| formula | symmetry | case | theory | remark | result |
|---|---|---|---|---|---|
| Re3Sc/zirconia interface | - | - | r²SCAN with HSE06 band edges | a learned potential made the glass; doubtful | barrier height ΦBp 4.129 eV |
| Ge1 Nb4 Sc4 Sn3 | I4mm | - | HSE12s+SOC | - | mean density of states in a window of roughly ±0.4 eV centred on EF 0.671 states/eV per atom |
| BaCrS2 | P4/nmm | (001) surface, ending in S over Ba | DFT-r2SCAN | - | γ_surf 0.39 J/m² |
| Ga1 O6 Pt1 Ta1 | P42nm | - | DFT-r2SCAN | - | static εr 17.8 |
| Al1 As2 Be1 K1 | I-4m2 | - | r²SCAN+rVV10 | - | G-modulus 25 GPa; modulus of elasticity 61 GPa |
| As1 P5 | Cm | nanosheet, 3 layers | sX-LDA | - | computed energy gap 0.79 eV |
| Cu2 S4 Ta1 Tl1 | Ama2 | free holes | HSE06 + SOC | - | peak relaxation-time-normalized power factor at 300 K 13 ×10¹⁰ W/(m K² s); peak relaxation-time-normalized power factor at 600 K 27 ×10¹⁰ W/(m K² s); peak relaxation-time-normalized power factor at 900 K 36 ×10¹⁰ W/(m K² s) |
| MgTeF6 | R-3 | - | r²SCAN shifted to the HSE06 gap | - | long-wavelength limit of the optical refractive index n∞ 1.62; ε_inf 2.62; refractive index n (λ = 589 nm) 1.65; Δn (long-wavelength limit) 0.000; optical birefringence at 589 nm 0.000; constringence 31 |
| CuAl2-type FeSn2 | - | at 600 K | DFT-r2SCAN | - | cubic anharmonic force as a percentage of the harmonic force at classical thermal displacements 25; 4ph percentage of the scattering rate of heat-carrying modes 13; percentage of lattice thermal conductivity from wave-like tunnelling 5 |
| C14H19NO5 | P1 | - | r²SCAN+rVV10 | - | band-gap shift per unit pressure -30.8 meV/GPa; computed V(dE_g/dV) 0.35 eV; computed dE_g^dir/d ln V 0.21 eV; modulus of hydrostatic compression 11.3 GPa |
| amorphous Ta–La–Si–O (22.6 at.% Ta, 5.8 at.% La, 2.1 at.% Si and 69.5 at.% O) | - | - | r²SCAN+rVV10 | a learned potential made the glass | density 7.26 g cm⁻³ |
| Ge4 S1 Te3 | Pc | - | G₀W₀@r²SCAN (with r²SCAN's spin-orbit coupling added) | - | minimum vertical band gap from one-shot GW with spin-orbit coupling 0.92 eV; computed Eg,dir − Eg (G0W0+SOC) 0.06 eV |
| Al1 La2 Mg1 | Fm-3m | - | DFT-HSE06 | - | computed energy gap 0.00 eV |
| RbMgSbCl6 | P312 | - | DFT-r2SCAN | - | volume 31.8 Å³ per atom |
| Fe3 Mg1 O12 Sr4 | Im-3m | - | DFT-r2SCAN | - | ΔHf -2.34 eV atom⁻¹ |
| chalcopyrite BeSiAs2 | - | - | an optimally tuned hybrid with spin-orbit coupling | - | computed energy gap 1.71 eV |